Computed values

* VRh2Al3 (P4/mmm, #123): r²SCAN (remark: metallic, and in good metals electrons carry most of the heat) Pugh ratio (K/G) 1.83, longitudinal acoustic velocity 6.58 km s⁻¹, shear-wave speed cs 3.70 km s⁻¹, vm 4.12 km s⁻¹, θD 513 K, κph,min 1.4 W/(m K)